DFT results

- tetragonal Sn3Eu5H (space group #140): DFT-r2SCAN nearest neighbours (Eu–H) 2.46 Å, nearest neighbours (Sn–Sn) 2.94 Å, nearest neighbours (Eu–Sn) 3.33 Å
- monoclinic CH7N3O4S (space group #14): r²SCAN+rVV10 nearest neighbours (H–N) 1.01 Å, nearest neighbours (H–O) 1.01 Å, nearest neighbours (C–N) 1.33 Å, nearest neighbours (O–S) 1.45 Å